Simulation summary

Formula & Symmetry & Functional & Remark & K/G & Speed of sound (longitudinal) [km s⁻¹] & Shear wave velocity [km s⁻¹] & Mean sound velocity v_m [km s⁻¹] & Debye temperature [K] & Minimum lattice thermal conductivity [W m-1 K-1] \\
\hline
NaSmSe2 & R-3m & r2SCAN+rVV10 & - & 1.52 & 3.90 & 2.31 & 2.56 & 256 & 0.54 \\
Ce3CuSiS7 & P6_3 & r2SCAN meta-GGA & - & 1.85 & 4.98 & 2.79 & 3.11 & 330 & 0.75 \\
Y5PtCu4 & P4/mmm & r2SCAN meta-GGA & metallic, and in good metals electrons carry most of the heat & 2.17 & 4.30 & 2.30 & 2.56 & 277 & 0.65 \\
ordered Sc1.5Al0.5N & P6_3/mmc & r2SCAN meta-GGA & metallic, and in good metals electrons carry most of the heat & 1.33 & 8.60 & 5.27 & 5.82 & 710 & 1.8 \\
Sr3P2 & I-42d & r2SCAN+rVV10 & - & 1.55 & 4.41 & 2.60 & 2.88 & 276 & 0.55 \\
CaAuSb & P6_3/mmc & r2SCAN meta-GGA & metallic, and in good metals electrons carry most of the heat & 2.13 & 3.51 & 1.89 & 2.11 & 213 & 0.47 \\
RbBiO2 & C2/c & r2SCAN meta-GGA & - & 1.77 & 2.76 & 1.57 & 1.74 & 187 & 0.43 \\
SrMgAsF & P4/nmm & r2SCAN meta-GGA & - & 1.65 & 4.81 & 2.78 & 3.09 & 335 & 0.76 \\
AgIn3P2Te2 & P-4m2 & r2SCAN+rVV10 & - & 2.80 & 3.89 & 1.91 & 2.15 & 208 & 0.45 \\
ThRu4B4 & I4_1/acd & r2SCAN meta-GGA & metallic, and in good metals electrons carry most of the heat & 1.88 & 6.57 & 3.67 & 4.09 & 532 & 1.5 \\
DyCu3Ga2 & P6/mmm & r2SCAN meta-GGA & metallic, and in good metals electrons carry most of the heat & 2.04 & 4.65 & 2.53 & 2.82 & 337 & 0.87 \\
Pd2SnBi & Pmmn & r2SCAN meta-GGA & metallic, and in good metals electrons carry most of the heat & 4.22 & 3.65 & 1.55 & 1.75 & 188 & 0.49 \\